With PBEsol+DMFT, we obtain for Ti₄TaCo₅ (P4/mmm) a maximum long-time d-shell magnetic moment in the paramagnetic phase of 0.431 Bohr magnetons, a largest instantaneous d-shell magnetic moment of 1.626 Bohr magnetons and a quasiparticle mass enhancement factor m*/m_b of 1.498.
With PBEsol+DMFT, we obtain for PdSi₂P₃ (Imm2) (on the lattice of NiSi2P3) a maximum long-time d-shell magnetic moment in the paramagnetic phase of 0.016 Bohr magnetons, a largest instantaneous d-shell magnetic moment of 0.752 Bohr magnetons and a quasiparticle mass enhancement factor m*/m_b of 1.020.
Calculations on CaPdZnGa₂ (I4̄m2) with PBEsol+DMFT yield a maximum long-time d-shell magnetic moment in the paramagnetic phase of 0.006 Bohr magnetons, a largest instantaneous d-shell magnetic moment of 0.670 Bohr magnetons and a quasiparticle mass enhancement factor m*/m_b of 1.004.
With PBEsol+DMFT, we obtain for rhenium at the molybdenum position (Re_Mo) in D019 MoCo₃ (1 in 6) a maximum long-time d-shell magnetic moment in the paramagnetic phase of 0.240 Bohr magnetons and a largest instantaneous d-shell magnetic moment of 1.765 Bohr magnetons.